SrNiZnSi [Cmcm]
functional: DFT (r2SCAN)
unit cell volume: 308.3 Å³
number of formula units Z: 4

ordered K0.5Na0.5PbMgInSe4 [C2/m]
functional: DFT (r2SCAN)
unit cell volume: 801.9 Å³
number of atoms in the cell: 32

RhTe2 [Pnma]
functional: DFT (r2SCAN)
unit cell volume: 291.5 Å³
number of formula units Z: 4

Si2SeCTe5 [P3m1]
functional: rVV10
unit cell volume: 235.6 Å³
number of atoms in the cell: 9

Ti2PtPdGa2 [P-6m2]
functional: SCAN
unit cell volume: 89.26 Å³
number of formula units Z: 1
volume per atom: 14.88 Å³

In3Se2S2 [Imma]
functional: DFT (PBEsol)
unit cell volume (28 atoms): 709.7 Å³
volume per atom: 25.35 Å³

Mn5RuAl3B6 [Amm2]
functional: DFT (r2SCAN)
unit cell volume: 289.5 Å³
number of atoms in the cell: 30

VW2MoSi8 [P4/mmm]
functional: hybrid DFT (HSE06)
unit cell volume (12 atoms): 157.3 Å³